InCoLa6 (space group C2/m, no. 12) by DFT (r2SCAN) → energy above hull 85 meV/atom, cohesive energy 3.98 eV/atom, states at Fermi level 0.98 per eV per atom, unenhanced Sommerfeld coefficient 18.48 mJ/(mol K²), density 6.33 g/cm³
Ga5Mn2 (space group P4/mbm, no. 127) by DFT (r2SCAN) → energy above hull 18 meV/atom, cohesive energy 3.10 eV/atom, states at Fermi level 0.35 per eV per atom, unenhanced Sommerfeld coefficient 5.81 mJ/(mol K²), density 7.32 g/cm³
Ca4Al6O13 (space group I-43m) by r²SCAN, quasi-harmonic to first order, at constant pressure, with the electrons' part, if any → heat capacity at constant pressure at 300 K by r2SCAN 400 J/(mol K)
WO3 (space group I23) by r²SCAN, harmonic, at constant volume → harmonic heat capacity at 298 K by r2SCAN 72.4 J/(mol K); vs measured: WO3 (P21/c): heat capacity = 73.8 J/(mol K) (298 K)
In-substituted AuSn2 (5 of 16 Sn sites) by DFT (r2SCAN) → volume change on forming from the elements 3.97 %, heat of formation -0.181 eV/atom, energy above competing phases 0.034 eV/atom
Sr2MgIn8 (space group P4/mmm) by DFT (r2SCAN) → energy above hull 93 meV/atom, cohesive energy 2.52 eV/atom, states at Fermi level 0.46 per eV per atom, unenhanced Sommerfeld coefficient 12.0 mJ/(mol K²), density 6.07 g/cm³
glassy Fe–B (69 at.% Fe and 31 at.% B) by DFT (r2SCAN) (remark: a learned potential made the glass) → vibrational entropy at 300 K 2.67 k_B per atom, zero-point energy 56.4 meV/atom
IrRh2Hf (space group P4/mmm, no. 123) by DFT (r2SCAN) → energy above hull 1 meV/atom, cohesive energy 6.90 eV/atom, states at Fermi level 0.73 per eV per atom, unenhanced Sommerfeld coefficient 6.84 mJ/(mol K²), density 15.84 g/cm³, formation energy with spin-orbit coupling -0.805 eV/atom
Ag3Ni12Pd (space group P4/mmm, no. 123) by PBEsol+DMFT → electronic heat capacity coefficient γ 312.8 mJ/(mol K²)
GaIn5Y2 (space group Pbam, no. 55) by DFT (r2SCAN) → energy above hull 25 meV/atom, cohesive energy 3.40 eV/atom, states at Fermi level 0.45 per eV per atom, unenhanced Sommerfeld coefficient 8.56 mJ/(mol K²), density 7.18 g/cm³
RuCoSr3O6 (space group C2/c, no. 15) by r²SCAN+U → isochoric heat capacity (50 K) 41 J/(mol K), isochoric heat capacity (100 K) 111 J/(mol K), isochoric heat capacity (200 K) 192 J/(mol K), isochoric heat capacity (298 K) 228 J/(mol K), isochoric heat capacity (600 K) 261 J/(mol K), isochoric heat capacity (1000 K) 270 J/(mol K)
Ag3PtPd3 (space group R-3, no. 148) by DFT (r2SCAN) → energy above hull 35 meV/atom, cohesive energy 3.84 eV/atom, states at Fermi level 0.69 per eV per atom, unenhanced Sommerfeld coefficient 11.48 mJ/(mol K²), density 12.52 g/cm³, formation energy with spin-orbit coupling -0.037 eV/atom
CuPd2W (space group R3m, no. 160) by DFT (r2SCAN) → energy above hull 132 meV/atom, cohesive energy 4.98 eV/atom, states at Fermi level 0.80 per eV per atom, unenhanced Sommerfeld coefficient 7.48 mJ/(mol K²), density 13.26 g/cm³, formation energy with spin-orbit coupling 0.044 eV/atom
Au2Ti (space group I4/mmm, no. 139) by PBEsol+DMFT → electronic heat capacity coefficient γ 7.119 mJ/(mol K²)
Fe2Mn3 (space group P4132, no. 213) by DFT (r2SCAN) → energy above hull 106 meV/atom, cohesive energy 3.70 eV/atom, states at Fermi level 0.83 per eV per atom, unenhanced Sommerfeld coefficient 9.75 mJ/(mol K²), density 7.00 g/cm³
NiLa5 (space group Cmcm, no. 63) by DFT (r2SCAN) → energy above hull 69 meV/atom, cohesive energy 4.09 eV/atom, states at Fermi level 0.93 per eV per atom, unenhanced Sommerfeld coefficient 13.14 mJ/(mol K²), density 6.37 g/cm³
Cs2Te5 (space group C2/m, no. 12) by PET-OMAD-S (machine-learned potential) → lowest optical phonon at the zone centre (negative if imaginary) 44.77 cm⁻¹, mean linear thermal expansion coefficient at 300 K 32.54 10⁻⁶/K, mean Grüneisen parameter at 300 K 1.553, heat capacity at constant pressure at 300 K 180.32 J/(mol K), entropy at 298.15 K 375.27 J/(mol K)
PdEuSi (space group P213, no. 198) by DFT (r2SCAN) → energy above hull 0.0 meV/atom, cohesive energy 4.50 eV/atom, states at Fermi level 0.48 per eV per atom, unenhanced Sommerfeld coefficient 3.36 mJ/(mol K²), density 7.17 g/cm³
In6Ir4Sr (space group I-42m, no. 121) by DFT (r2SCAN) → energy above hull 32 meV/atom, cohesive energy 4.38 eV/atom, states at Fermi level 0.64 per eV per atom, unenhanced Sommerfeld coefficient 16.6 mJ/(mol K²), density 10.56 g/cm³, formation energy with spin-orbit coupling -0.312 eV/atom
Nb6RuAl (space group Pm-3) by DFT (r2SCAN) → energy above hull 0.0 meV/atom, cohesive energy 6.33 eV/atom, states at Fermi level 0.71 per eV per atom, unenhanced Sommerfeld coefficient 13.28 mJ/(mol K²), density 8.30 g/cm³
MoTi (space group Cmmm, no. 65) by DFT-PBEsol → lowest optical phonon at the zone centre (negative if imaginary) 175.7 cm⁻¹, mean linear thermal expansion coefficient at 300 K 7.800 10⁻⁶/K, mean Grüneisen parameter at 300 K 1.714, heat capacity at constant pressure at 300 K 48.60 J/(mol K), entropy at 298.15 K 60.64 J/(mol K)
Pd3In (space group Pm-3m), +0.8% uniaxial strain along [110] by PBEsol+DMFT → electronic heat capacity coefficient γ 4.756 mJ/(mol K²)
Ti2I3Br3 (space group Amm2, no. 38) by PBEsol+DMFT → electronic heat capacity coefficient γ 46.696 mJ/(mol K²)
Cr6O11 (space group P-1, no. 2), element: O by r²SCAN, harmonic → ratio of the lowest phonon gap's upper edge to its lower (1 if there is no gap) by r2SCAN 1, zero-point energy by r2SCAN 76.8 meV per atom, vibrational entropy at 298 K by r2SCAN 235 J/(mol K), mean frequency of O's vibrations by r2SCAN 468 cm⁻¹, mean force constant of O by r2SCAN 222 N/m, root-mean-square displacement of O along one axis at 0 K by r2SCAN 0.0506 Å